Q: What does PBE0-1/3 give for tungstenite (tungsten disulfide) [P6₃/mmc]?
A: The theoretical band gap is 2.56 eV.
Measurements on WS2 (P63/mmc) find a band gap of 1.4 eV (bulk, indirect).

Task: estimate the r²SCAN+rVV10 with HSE06 band edges result for Pmn21 Cu2HgSiSe4(010) on R-3m Ba2NF(0001).
Answer: valence offset (film less substrate) -0.617 eV and conduction offset (film less substrate) -1.42 eV

Task: estimate the hybrid DFT (HSE06) result for Ca₂CoH₅ [I4mm].
Answer: theoretical band gap 1.24 eV

Task: estimate the DFT (r2SCAN) result for LaNiRhAsP [P4/nmm].
Answer: mean Bader charge (La) 1.58 e, mean Bader charge (Ni) -0.15 e, mean Bader charge (Rh) -0.31 e, mean Bader charge (As) -0.50 e and mean Bader charge (P) -0.61 e

Task: estimate the DFT (r2SCAN) result for La3N2S [P-3m1].
Answer: bulk modulus 110 GPa

Q: What does r²SCAN+rVV10 give for LiSnAs [R3̄m]?
A: The formation energy is -0.44 eV per atom.

Q: What does DFT (r2SCAN) give for Sr5Pb3 [I4/mcm]?
A: The absorption of a small sphere in water (400 to 700 nm) is 17 μm²/μm³ and the absorption of a small sphere in water (700 to 1350 nm) is 2.9 μm²/μm³.

Q: What does DFT (r2SCAN) give for a neutral Sn vacancy (site 2 of 3) in Ca₂IrSn₈ [P4/mmm] (33-atom simulation cell)?
A: The density of states within about 0.4 eV of the Fermi level is 0.407 states/eV per atom.

Q: What does DFT (r2SCAN) give for Y3PSe2 [Immm]?
A: The volume is 23.6 Å³ per atom.

Q: What does r²SCAN+U give for U₅O₁₂Cl [Pmma]?
A: The net magnetic moment is 0.00 μB per atom.

Task: estimate the DFT (r2SCAN) result for Ba2YbRuO6 [Fm-3m].
Answer: electrons per atom (filled shells, Ru 4d) 5.5, band centre from the valence band top (filled shells, Ru 4d) -4.21 eV, electrons per atom (filled shells, O 2p) 5.0 and band centre from the valence band top (filled shells, O 2p) -2.63 eV

Q: What does r²SCAN with HSE06 band edges give for C replacing O in 2H-copper scandium oxide (remark: further charges may be stable)?
A: The emission width at 300 K (electron capture at charge 0) is 0.47 eV.

Task: estimate the HSE06 with spin–orbit coupling result for mobile holes (h⁺) in SrBiO₂Cl [Cmcm].
Answer: Seebeck coefficient at 300 K (doping 1e+18 per cm³) 686 μV/K, Seebeck coefficient at 300 K (doping 1e+19 per cm³) 488 μV/K, Seebeck coefficient at 300 K (doping 1e+20 per cm³) 289 μV/K and Seebeck coefficient at 300 K (doping 1e+21 per cm³) 92 μV/K

Q: What does DFT (r2SCAN) give for Sr₂PtRuO₆ [C2/m]?
A: The nearest neighbours (Ru–O) is 1.99 Å, the nearest neighbours (Pt–O) is 2.05 Å and the nearest neighbours (Sr–O) is 2.42 Å.

Q: What does DFT (r2SCAN) give for Cu3SnS4 [I-42m]?
A: The mean interband ε2 from 800 to 2500 nm is 3.9.

Q: What does hybrid DFT (HSE06) give for the (100) surface of Mg2NiTa2O8 [C2/c] (ending in Mg over O, from the bulk band edges)?
A: The surface electron affinity is 1.63 eV.